First-principles data

## okayamalite (Ca₂SiB₂O₇), La at the Ca position (LaCa)
r2SCAN with HSE06 band edges results
trap level E_t − E_v (-/+): 6.18 eV
trap depth E_c − E_t (-/+): 1.54 eV
trap level E_t − E_v (3-/-): 6.84 eV
trap depth E_c − E_t (3-/-): 0.88 eV

## orthorhombic MoV₂HfO₁₀ (No. 31)
G0W0 with the Bethe-Salpeter equation (from r2SCAN) results
energy of the lowest-lying direct excitonic state at the G₀W₀+BSE level: 3.05 eV
computed E_b of the optical-gap exciton: 0.78 eV

## monoclinic magnesium metaphosphate (MgP₂O₆) (No. 15), p-type carriers
r2SCAN with spin–orbit coupling results
max. power factor/τ (T = 300 K): 10 ×10¹⁰ W/(m K² s)
max. power factor/τ (T = 600 K): 11 ×10¹⁰ W/(m K² s)
max. power factor/τ (T = 900 K): 9.8 ×10¹⁰ W/(m K² s)

## La3Ag4In2 (C2/m)
r2SCAN results
V_zz at the In nucleus: 12.0 ×10²¹ V/m²
EFG asymmetry parameter η at the In site: 0.26
magnitude of e²qQ/h at the In site: 224 MHz
highest In NQR frequency: 37.2 MHz

## hexagonal InHgNa (No. 187)
r2SCAN results
plasma frequency: 5.59 eV
root-mean-square Fermi velocity: 10.1 ×10⁵ m/s
resistivity–mean free path product (ρλ): 16.7 ×10⁻¹⁶ Ω m²
lowest Drude plasma frequency: 4.97 eV
ħω_p (max): 6.65 eV
resistivity–mean free path product along the best axis: 13.3 ×10⁻¹⁶ Ω m²

## Y4Ag2AuAl (R-3m)
r2SCAN results
spectral width of the indefinite-permittivity range: 0.00 eV
mean interband ε″ (800–2500 nm): 27

## marcasite-type iron diphosphide, (110) surface plane, outermost layer P, subsurface P and 2 Fe, from the bulk band edges
HSE06 results
VBM depth below vacuum: 6.40 eV

## trigonal IrLaSbO₆ (No. 149), (0001) biaxial strain, ε = -1.5%
MACE-MPA-0 (machine-learned potential) results
strain energy per atom: 3.786 meV per atom
average in-plane normal stress (+ tensile, − compressive): -2.869 GPa

## CsNaTiO3 (Cmcm)
r2SCAN shifted to the HSE06 gap results
long-wavelength refractive index: 1.86
optical dielectric constant: 3.45
refractive index at a wavelength of 589 nm: 1.89
long-wavelength birefringence: 0.092
birefringence at a wavelength of 589 nm: 0.098
V-number: 36

## tetragonal InNiPt₂ (No. 139)
r2SCAN results
unscreened free-carrier plasma energy ħω_p: 5.75 eV
−ε_1/ε_2 at 633 nm: 0.12
total solar absorptance of an opaque surface: 38 %
visible light transmission (VLT) through a 10 nm film: 20 %
mean interband ε″ (800–2500 nm): 27

## monoclinic Ir₂Fe (No. 12)
r2SCAN results
stiffness matrix element C44: 135 GPa
stiffness matrix element C55: 133 GPa
stiffness matrix element C66: 107 GPa
stiffness matrix element C15: -16.1 GPa
stiffness matrix element C25: 14.4 GPa
stiffness matrix element C35: 2.0 GPa

## VOCl (Pmmn)
r2SCAN+U+rVV10 results
modulus of rigidity (G): 29.3 GPa
elastic modulus: 72.0 GPa
Poisson's ratio: 0.23
theoretical density: 3.46 g/cc
K: 31.2 GPa
universal anisotropy factor A_U: 4.1
experiment: density = 3.44 g/cm³ (FeOCl type, 298 K, pycnometer)

## hexagonal Zn₆La₂Ge₃ (No. 189), (11-21) surface plane, outermost layer Zn, subsurface Ge and, on the other side, outermost layer 4 Zn, subsurface Zn
r2SCAN results
mean E_surf: 0.98 J/m^2
average isotropic surface stress (positive = tensile): 0.9 N/m

## hexagonal GaScO₃ (No. 185)
r2SCAN results
maximum longitudinal piezoelectric coefficient e_33*: 0.57 C m⁻²
maximum d_33 over all directions: 2.5 pC/N
largest shear piezoelectric strain coefficient: 2.7 pC/N
hydrostatic d coefficient magnitude: 0.8 pC/N
max. longitudinal piezo voltage constant g: 18.0 mV m/N
maximum thickness-mode electromechanical coupling coefficient k_t²: 0.7 %

## Hf3Ni4Bi2Sb2 (I-42m)
r2SCAN results
frequency of the highest polar LO mode: 243 cm^-1

## tetragonal Zn₂AuNi (No. 139)
r2SCAN results
incompressibility: 154 GPa